According to r2SCAN meta-GGA, triclinic Bi2O7Se (space group #1) has a shear modulus of 25.8 GPa, a Young's modulus of 65.7 GPa, a Poisson ratio of 0.28, a density of 6.94 g/cm³, a hydrostatic bulk modulus of 47.9 GPa and a universal anisotropy index of 0.57.
According to r2SCAN+U, CuNiAuO4 (space group Imma) (at 300 K) has a cubic forces at classical thermal displacements percent of harmonic of 18, a four phonon percent of heat carrying phonons scattering of 5 and a tunnelling percent of conductivity of 5.
At the r2SCAN meta-GGA level, TaNbTiN3 (space group Amm2) shows a volume of 10.5 Å³ per atom.
At the r2SCAN+U level, the (110) surface of ZnNi9O10 (space group P-1) (ending in ZnNi4O5 over Ni5O5, from the bulk band edges) shows a surface ionization energy of 5.13 eV.
At the r2SCAN meta-GGA level, orthorhombic WBi2O6 (space group #41) shows a computed non-polar reference's band gap of 1.04 eV.
According to r2SCAN+rVV10, monoclinic Cd2AgNaCl6 (space group #15) has an energy above hull of 70 meV/atom, a cohesive energy of 2.84 eV/atom and a density of 3.66 g/cm³.
At the r2SCAN meta-GGA level, BaTa2O6 (space group P-31m) shows a shear modulus of 39.3 GPa, a Young's modulus of 104 GPa, a Poisson ratio of 0.32, a density of 7.02 g/cm³, a hydrostatic bulk modulus of 83.2 GPa and a universal anisotropy index of 1.9. When BaTa2O6 (hexagonal, P6/mmm) is measured, the density is 7.65 g/cm³ (experimental density).
According to r2SCAN meta-GGA, VPt4 (space group I4/m) has a density of states within about 0.4 eV of the Fermi level of 1.097 states/eV per atom.
At the r2SCAN meta-GGA level, HfZr2Rh2PdAl3 (space group Amm2) shows a quadrupole coupling size (Zr) of 21.8 MHz, a highest NQR line (Zr) of 6.31 MHz, a field gradient Vzz (Rh) of 17.5 ×10²¹ V/m², a field gradient's asymmetry (Rh) of 0.02, a field gradient Vzz (Pd) of 7.70 ×10²¹ V/m² and a field gradient's asymmetry (Pd) of 0.12.
According to r2SCAN+SOC, n-type carriers in stannite-type ZnCu2GeS4 (remark: The undoped crystal's own electrons and holes change the coefficient by 10 μV/K or more up to 10¹⁸ per cm³ at 900 K, and the second set's often at heavier doping and lower temperature too. Those values hang on the gap, and on giving electrons and holes the same relaxation time. r2SCAN usually makes a gap too narrow. HSE06 gives these bands a gap of 1.64 eV) has a highest power factor over relaxation time (300 K) of 4.9 ×10¹⁰ W/(m K² s), a highest power factor over relaxation time (600 K) of 15 ×10¹⁰ W/(m K² s) and a highest power factor over relaxation time (900 K) of 28 ×10¹⁰ W/(m K² s).
At the r2SCAN+U level, monoclinic PuTl2O2Cl4 (space group #12) shows a mean Bader charge (Tl) of 0.79 e, a mean Bader charge (Pu) of 2.60 e, a mean Bader charge (O) of -0.76 e and a mean Bader charge (Cl) of -0.67 e.
According to r2SCAN+U, monoclinic NiLa2TlO6 (space group #14) has a field gradient Vzz (Ni) of -1.04 ×10²¹ V/m², a field gradient's asymmetry (Ni) of 0.05, a quadrupole coupling size (Ni) of 4.06 MHz and a highest NQR line (Ni) of 2.03 MHz.
At the r2SCAN meta-GGA level, orthorhombic Co5Fe (space group #65) shows a field gradient Vzz (Fe) of 1.09 ×10²¹ V/m² and a field gradient's asymmetry (Fe) of 0.69.
According to r2SCAN meta-GGA, Cu5Te2S2 (space group C2/m) has a permittivity at 633 nm (ε1) of -1.9 and a permittivity at 633 nm (ε2) of 14.
At the r2SCAN meta-GGA level, KCu4S3 (space group P4/mmm) shows a shear modulus of 21.4 GPa, a Young's modulus of 56.5 GPa, a Poisson ratio of 0.32, a density of 4.68 g/cm³, a hydrostatic bulk modulus of 52.4 GPa and a universal anisotropy index of 0.51. Experiment gives it a density of 4.565 g/cm³ (tetragonal, X-ray density).
According to r2SCAN meta-GGA, the (31-2) face of monoclinic Y4Te3S2 (space group #12) has a work function of 3.08 eV.
At the r2SCAN meta-GGA level, rhombohedral DyBO3 (space group #167) shows a shear modulus of 61 GPa and a Young's modulus of 161 GPa.
According to r2SCAN meta-GGA, the silicon–zirconium anti-site defect pair in tetragonal ZrSiS (space group #129) (charge: 0) has an energy to exchange two nearby atoms of 5.16 eV.
At the r2SCAN+rVV10 level, Pm-3m Ni3Si(110) on R-3m CuGaO2(01-12) (remark: this method failed a lab check: work of separation) shows a work of separation of 1.77 J/m².
At the r2SCAN+rVV10 shifted to the HSE06 gap level, RbTbGeBr6 (space group P312) (remark: 4f levels left out) shows an onset of direct absorption at 1 per μm of 4.34 eV, a computed onset above band gap of 0.00 eV, an onset of direct absorption at 10 per μm of 4.42 eV, a direct absorption at 589 nm of 0.00 per μm and an efficiency of an ideal solar cell 0.5 μm thick by direct absorption of 0.0 %.
At the r2SCAN meta-GGA level, the (11-1) surface of NaScGe2O6 (space group C2/c) shows a surface energy of 0.98 J/m².
According to vdW-DF-cx, orthorhombic Sn2Ni3Cu3 (space group #69) has a density of states within about 0.4 eV of the Fermi level of 0.520 states/eV per atom.
At the SevenNet-0 (machine-learned potential) level, monoclinic TiZrHf2Si4 (space group #6) (-4.5% uniaxial strain along [100], other dimensions held) shows an energy relative to the unstrained cell of 29.86 meV/atom and a uniaxial stress, positive in tension of -13.04 GPa.
At the r2SCAN+rVV10 level, cubic LaLiFr2I6 (space group #225) shows a mean Bader charge (Fr) of 0.86 e, a mean Bader charge (Li) of 0.91 e, a mean Bader charge (La) of 1.86 e and a mean Bader charge (I) of -0.75 e.
According to r2SCAN with HSE06 band edges, Ta on Li's site in LiTaO3 (space group Pnma) (in the growth that favours it most) (remark: further charges may be stable) has a formation energy with Fermi level in mid gap of -3.68 eV.
At the r2SCAN meta-GGA level, scheelite-type WBaO4 (space group #88) (+6.75% shear strain between [001] and [110]) (remark: doubtful) shows an electron effective mass of 1.74 electron masses.
According to r2SCAN meta-GGA, Ir-193 Moessbauer spectrometry of cubic IrVTa2 (space group #225) has an isomer shift against Ir metal (Ir) of 1.68 mm/s and a quadrupole splitting (Ir) of 0.00 mm/s.
According to r2SCAN with HSE06 band edges, a Zr atom occupying a Sc lattice site (ZrSc) in cubic Sc4C3 (space group #220) (in the growth that favours it most) (remark: further charges may be stable) has a formation energy with Fermi level at valence band top (charge +1) of 0.38 eV and a formation energy with Fermi level at valence band top (charge 0) of 1.39 eV.
According to r2SCAN meta-GGA, Yb 4d core electrons in tetragonal Ru2YbGe2 (space group #139) (reference: fcc ytterbium, in space group 225) has a binding energy shift of 0.82 eV, an initial state part of the shift of 0.27 eV and a screening part of the shift of 0.55 eV.
At the r2SCAN+rVV10 level, P-3m1 Sc2C(01-11) on I-42d AgInTe2(001) (remark: this method failed a lab check: work of separation) shows a work of separation of 1.77 J/m².
According to r2SCAN with the coupling to phonons, rhombohedral TaB2 (space group #166) has a Sommerfeld coefficient γ in r2SCAN of 2.47 mJ/(mol K²).
At the DFT (PBEsol) level, trigonal BiZnP (space group #156) shows a volume of 20.8 Å³ per atom.